Calculated properties

r2SCAN+U+rVV10 run on monoclinic CuFeBr2Cl2 [C2, #5] finished: atomic volume = 25.8 Å^3/atom
r2SCAN+U run on Cs2TlCoF6 [Immm] finished: 3d orbital population per Co atom (occupied states) = 6.6, occupied Co 3d band center relative to the valence band maximum = -5.16 eV, 2p orbital population per F atom (occupied states) = 5.7, occupied F 2p band center relative to the valence band maximum = -2.93 eV
r2SCAN run on LaSb5O12 [R-3m], at 300 K finished: frequency at 50% cumulative lattice thermal conductivity = 51 cm-1, frequency at 90% cumulative lattice thermal conductivity = 200 cm-1
r2SCAN run on CsCl-type LaMg finished: optical reflectivity R at 450 nm = 58 %, optical reflectivity R at 550 nm = 56 %, optical reflectivity R at 633 nm = 65 %, optical reflectivity R at 650 nm = 65 %